Task: estimate the r2SCAN result for ThPdBeSi2 (space group I-4m2).
Answer: shortest Si–Si bond length 2.40 Å, first-neighbor distance r(Be–Si) 2.42 Å, first-neighbor distance r(Pd–Si) 2.42 Å and first-neighbor distance r(Th–Si) 3.13 Å

Q: What does optB88-vdW give for Al$_6$P$_2$AsSb$_3$ (space group P3m1)?
A: The computed E$_g$^dir is 0.266 eV.

Q: What does the study of a defect (r2SCAN+rVV10, against HSE06's band edges) give for a H interstitial defect (H$_{\mathrm{i}}$) in SnSe (space group Cmcm)?
A: The ΔH$_f$ of the defect at E$_F$ = E$_{VBM}$ + E$_g$/2 in its most favorable growth limit is 1.67 eV.

Task: estimate the r2SCAN result for SrIn4Sn (space group P6/mmm).
Answer: partial DOS of Sr 4d states at E$_F$ per eV and Sr atom 0.35, partial DOS of In 5s states at E$_F$ per eV and In atom 0.069, partial DOS of In 5p states at E$_F$ per eV and In atom 0.28, partial DOS of Sn 5s states at E$_F$ per eV and Sn atom 0.081 and partial DOS of Sn 5p states at E$_F$ per eV and Sn atom 0.38

Q: What does r2SCAN give for a neutral In-site vacancy (VIn) in SrIn$_2$ (space group P6$_3$/mmc) (μ_In at the In-rich limit)?
A: The ΔE$_f$ is 1.81 eV.

Task: estimate the r2SCAN+rVV10 result for Tl$_4$Dy$_3$ErS$_8$ (space group R$\bar{3}$m).
Answer: E(VB) − E(VB−1) 0.81 eV

Q: What does HSE06 give for a random mixed crystal of Mg$_{0.1}$Zn$_{0.9}$SiAs$_2$ (space group I$\bar{4}$2d)?
A: The computed band gap with SOC is 1.72 eV and the computed bowing parameter b of the energy gap is -0.09 eV.

Task: estimate the r2SCAN+rVV10 result for cubic lanthanum(111)/hexagonal Zr$_2$N$_2$S(0001).
Answer: shortest nearest-neighbour distance across the interface 2.65 Å and interfacial dipole shift -0.64 eV

Q: What does r2SCAN give for Ba$_2$GdO$_3$Br (space group P4/nmm)?
A: The unsigned quadrupole coupling constant (QCC) of Br is 17.1 MHz and the highest Br NQR frequency is 8.57 MHz.

Task: estimate the HSE06 result for orthorhombic NiAlBO4 (space group Pnma, orthorhombic).
Answer: magnetic moment per atom 0.00 μ_B/atom

Q: What does r2SCAN give for Cu$_2$AlS$_3$ (space group Cc)?
A: The Al-site V$_{zz}$ is -0.85 ×10²¹ V/m², the asymmetry parameter of the electric field gradient at Al is 0.83, the unsigned quadrupole coupling constant (QCC) of Al is 3.01 MHz and the highest Al NQR frequency is 0.819 MHz.

Task: estimate the r2SCAN result for Bi$_3$(TeO$_6$)(BO$_3$) (space group P6$_3$) (T = 300 K).
Answer: lattice thermal conductivity 2.2 W/m-K, phonon thermal conductivity of the isotopically pure crystal 2.2 W/m-K, phonon thermal conductivity for a grain size of 100 nm 1.6 W/m-K, lattice heat diffusivity 0.98 mm²/s, C$_V$ per unit volume 2.21 MJ/(m³ K) and anharmonic phonon line width in % of frequency (heat-capacity-weighted average) 2.5

Q: What does r2SCAN shifted to the HSE06 gap give for Ca$_4$P$_6$O$_{19}$ (space group P$\bar{1}$)?
A: The direct-transition absorption onset at α = 1 × 10⁴ cm⁻¹ is 8.30 eV, the computed absorption threshold measured from the band-gap energy is 0.86 eV, the direct-transition absorption onset at α = 10 × 10⁴ cm⁻¹ is 8.91 eV, the α at 589 nm (direct transitions only) is 0.00 per μm and the ideal solar cell efficiency η (thickness L = 0.5 μm, direct absorption) is 0.0 %.

Task: estimate the r2SCAN+U+rVV10 result for MnCrTeO$_6$ (space group P2$_1$2$_1$2).
Answer: computed electronic band gap 0.97 eV

Task: estimate the HSE06 result for the cubic silver iodide (110)/cubic cadmium telluride (110) interface (remark: not checked against measurements).
Answer: VBO (AgI − CdTe) -0.31 eV and CBO (AgI − CdTe) 0.66 eV

Q: What does r2SCAN give for TiV$_5$Mn$_6$ (space group Cmmm)?
A: The unscreened plasma frequency is 4.18 eV, the rms Fermi velocity ⟨v_F²⟩^(1/2) is 4.14 ×10⁵ m/s, the ρ$_0$ × λ is 12.9 ×10⁻¹⁶ Ω m², the ħω_p,min is 4.04 eV, the maximum plasma frequency is 4.29 eV and the best-axis ρλ is 12.4 ×10⁻¹⁶ Ω m².